ordered AuInS₁.₅Se₀.₅ (C2) by DFT-HSE06 => crystal density 6.320 g/cm³, average nearest-neighbor distance 2.396 Å, a 12.87 Å, lattice constant b 5.974 Å, lattice parameter c 6.245 Å, angle between the a and c axes of the conventional cell 119.1 degrees
amorphous Al45Si39Sc16 oxide by a learned potential => density (d) 2.723 g/cm³, atomic number density ρ0 77.003 atoms/nm³, ⟨CN_cation⟩ 4.416
Ga₃ZnCdAs₃Se₂ (C2) by r2SCAN+rVV10 => crystal density 5.43 g/cm³, crystal binding energy relative to isolated atoms 3.22 eV per atom
bismuth chloride (BiCl₃) (Pnma), no spin by r2SCAN+rVV10 => crystal density 5.04 g/cm³, crystal binding energy relative to isolated atoms 2.84 eV per atom [measured: BiCl3 (Pna21): density = 4.75 g/cm³ (printed as specific gravity), cohesive energy = 951.2 kJ/mol (298 K, standard enthalpy of atomisation)]
lanthanum praseodymium copper oxide (LaPrCu₂O₆) (R-3), 2 + 2 superlattice by DFT-PBEsol => crystal density 7.468 g/cm³, average nearest-neighbor distance 2.032 Å, a 5.487 Å, lattice parameter c 25.73 Å, mean La–neighbor distance (9 nearest neighbors) 2.625 Å, mean Pr–neighbor distance (9 nearest neighbors) 2.523 Å
amorphous Ge₀.₁₁Sb₀.₂₉Te₀.₁₅Se₀.₄₅ by r2SCAN+rVV10 (remark: a learned potential made the glass) => mass per unit volume 5.139 g/cm³, elastic modulus 18.7 GPa, average atomic coordination 2.62, mean bond length 2.628 Å, ΔEf -0.138 eV per atom
amorphous Sb12In9Ge8Se71 by r2SCAN+rVV10 (remark: a learned potential made the glass) => mass per unit volume 4.796 g/cm³, elastic modulus 19.135 GPa, average atomic coordination 2.720, mean bond length 2.549 Å, ΔEf -0.207 eV per atom
amorphous Sb₀.₃Te₀.₃₈Se₀.₃₂ by r2SCAN+rVV10 (remark: a learned potential made the glass) => mass per unit volume 5.530 g/cm³, elastic modulus 19.596 GPa, average atomic coordination 2.476, mean bond length 2.747 Å, ΔEf -0.065 eV per atom
intermetallic Mn₂RhPb (I-4m2) by DFT-PBEsol => crystal density 11.32 g/cm³, E_hull (compound itself excluded from the hull) 302 meV atom⁻¹, DOS at EF 0.71 per eV per atom
calcium molybdenum fluoride (CaMoF₆) (R-3) by r2SCAN+U => crystal density 3.18 g/cm³
amorphous Ta48Hf40Si12 oxide by r2SCAN+rVV10 (remark: a learned potential made the glass) => volumetric mass density 7.48 g/cm³
tantalum rhodium gallium germanide (TaRh₂GaGe₄) (P-4n2) by DFT-PBEsol => crystal density 9.84 g/cm³, E_hull (compound itself excluded from the hull) 120 meV atom⁻¹, DOS at EF 0.34 per eV per atom
L12 Al₃Sc by DFT-r2SCAN => crystal density 3.06 g/cm³, E_hull (compound itself excluded from the hull) -83 meV atom⁻¹, crystal binding energy relative to isolated atoms 4.18 eV per atom, DOS at EF 0.30 per eV per atom [measured: density = 3.032 g/cm³ (X-ray density)]
CaRuInGe2 (P4/nmm) by DFT-r2SCAN => crystal density 6.30 g/cm³, E_hull (compound itself excluded from the hull) 122 meV atom⁻¹, crystal binding energy relative to isolated atoms 4.08 eV per atom, DOS at EF 0.34 per eV per atom
lead magnesium zinc oxide (PbMg₃₁Zn₈O₄₀) (I4/m) by DFT-r2SCAN => crystal density 4.58 g/cm³, E_hull (compound itself excluded from the hull) 65 meV atom⁻¹, crystal binding energy relative to isolated atoms 4.86 eV per atom
amorphous Hf₀.₉₂La₀.₀₈O₁.₉₆ by r2SCAN+rVV10 (remark: a learned potential made the glass) => volumetric mass density 9.32 g/cm³
TaW3Pt2 (Cmmm) by DFT-r2SCAN => crystal density 19.60 g/cm³, average nearest-neighbor distance 2.734 Å, a 3.512 Å, lattice constant b 4.195 Å, avg. NN distance at the Pt site (14 neighbors) 2.922 Å
amorphous Fe65Zr15B11C9 by DFT-r2SCAN (remark: a learned potential made the glass) => mass per unit volume 7.118 g/cm³, ΔEf 0.001 eV per atom
amorphous Ta40Hf28Al16Zr16 oxide by r2SCAN+rVV10 (remark: a learned potential made the glass) => volumetric mass density 7.35 g/cm³
barium thorium zirconium nitride (Ba₂ThZr₄N₈) (I4mm) by DFT-r2SCAN => crystal density 6.70 g/cm³, E_hull (compound itself excluded from the hull) 204 meV atom⁻¹, crystal binding energy relative to isolated atoms 6.26 eV per atom
sodium vanadium oxide (NaV₂O₄) (Cmcm) by DFT-r2SCAN => crystal density 4.51 g/cm³, E_hull (compound itself excluded from the hull) 36 meV atom⁻¹, crystal binding energy relative to isolated atoms 5.64 eV per atom
amorphous SiMgOxNy (Si:Mg = 64:36, O:N = 66:34) by r2SCAN+rVV10 (remark: a learned potential made the glass) => mass per unit volume 2.774 g/cm³, elastic modulus 128.299 GPa, ⟨CN_cation⟩ 4.251, mean bond length 1.835 Å, ΔEf -2.287 eV per atom
amorphous hafnium zirconium bismuth oxide (Zr/(Hf+Zr+Bi) = 0.35, Bi/(Hf+Zr+Bi) = 0.11) by r2SCAN+rVV10 (remark: a learned potential made the glass) => mass per unit volume 8.075 g/cm³, elastic modulus 139 GPa, ⟨CN_cation⟩ 6.36, mean bond length 2.139 Å, ΔEf -3.47 eV per atom
bismuth phosphide (BiP) (Pnma) by HSE06+D3 => crystal density 8.50 g/cm³, E_hull (compound itself excluded from the hull) 96 meV atom⁻¹
Ca3PI3 (I4132) by DFT-r2SCAN => crystal density 3.72 g/cm³, E_hull (compound itself excluded from the hull) -17 meV atom⁻¹, crystal binding energy relative to isolated atoms 3.67 eV per atom
CoPtO2 (R-3m) by DFT-r2SCAN => crystal density 11.61 g/cm³, E_hull (compound itself excluded from the hull) -113 meV atom⁻¹, crystal binding energy relative to isolated atoms 5.10 eV per atom, DOS at EF 0.10 per eV per atom
barium gold gallium germanide (Ba₂Au₄Ga₃Ge) (P-4m2) by DFT-r2SCAN => crystal density 9.77 g/cm³
amorphous Sb21Ge10Te59Se10 by r2SCAN+rVV10 (remark: a learned potential made the glass) => volumetric mass density 5.62 g/cm³
Mg₂SiTe₄ (I-4) by DFT-r2SCAN => crystal density 4.23 g/cm³, E_hull (compound itself excluded from the hull) 46 meV atom⁻¹, crystal binding energy relative to isolated atoms 3.06 eV per atom
europium tin iodide (EuSnI₄) (P2/m) by DFT-r2SCAN => crystal density 4.79 g/cm³, E_hull (compound itself excluded from the hull) -1 meV atom⁻¹, crystal binding energy relative to isolated atoms 2.95 eV per atom
NbIn5Al (Pm) by DFT-r2SCAN => crystal density 6.96 g/cm³, crystal binding energy relative to isolated atoms 3.22 eV per atom, DOS at EF 0.43 per eV per atom
GaGeO₃ (P-31m) by DFT-r2SCAN => crystal density 5.02 g/cm³, E_hull (compound itself excluded from the hull) 59 meV atom⁻¹, crystal binding energy relative to isolated atoms 4.85 eV per atom